First-principles data

Task: estimate the r2SCAN result for hexagonal intermetallic Sc₃CuAl₃Sn₂ (P6̄2m, hexagonal).
Answer: volume of the conventional unit cell (Z = 1) 174.1 Å³

Q: What does r2SCAN give for triclinic Zn₄VS₅ (zinc vanadium sulfide) (P1, triclinic)?
A: The volume of the conventional unit cell (10 atoms) is 199.9 Å³ and the volume per atom is 19.99 Å³.

Q: What does PET-MAD-S 1.6 (machine-learned potential) give for BaAu3Si (R3m)?
A: The volume of the conventional unit cell (hexagonal axes, 15 atoms) is 351.9 Å³.

Q: What does r2SCAN+rVV10 give for rhombohedral Na₂MgSnBr₆ (sodium magnesium tin bromide) (R3, rhombohedral)?
A: The volume of the conventional unit cell (hexagonal axes) is 873.0 Å³ and the number of atoms in the cell is 30.

Task: estimate the PET-OMAD-S+D3(BJ) (machine-learned potential) result for monoclinic ZnGePAs (Cc, monoclinic).
Answer: volume of the conventional unit cell 325.5 Å³ and number of formula units Z 4

Q: What does r2SCAN give for MnSi2P4 (Cm)?
A: The volume of the conventional unit cell is 221.3 Å³, the number of atoms in the cell is 14 and the volume per atom is 15.81 Å³.

Q: What does PBEsol give for Ta5VAu2 (P-4m2)?
A: The volume of the conventional unit cell is 134.9 Å³, the number of formula units Z is 1 and the volume per atom is 16.86 Å³.

Q: What does r2SCAN+D4 give for tetragonal Hf₃Si₂ (hafnium silicide) (P4/mbm, tetragonal)?
A: The volume of the conventional unit cell (10 atoms) is 178.3 Å³.

Q: What does vdW-DF3-opt1 give for tetragonal intermetallic ZrIr₂Zn (P4/mmm, tetragonal)?
A: The volume of the conventional unit cell is 61.40 Å³, the number of formula units Z is 1 and the volume per atom is 15.35 Å³.

Task: estimate the r2SCAN result for tetragonal LiAgIn₂Te₄ (lithium silver indium telluride) (P4̄2c, tetragonal).
Answer: volume of the conventional unit cell (Z = 2) 539.0 Å³ and volume per atom 33.69 Å³

Task: estimate the r2SCAN+D3(BJ) result for C10H10Br6IN2P (C2/m).
Answer: volume of the conventional unit cell (60 atoms) 959.4 Å³ and volume per atom 15.99 Å³

Q: What does PBE give for monoclinic ordered In₀.₅Al₀.₅P₀.₅Sb₀.₂₅As₀.₂₅ (Pm, monoclinic)?
A: The volume of the conventional unit cell is 215.5 Å³ and the number of atoms in the cell is 8.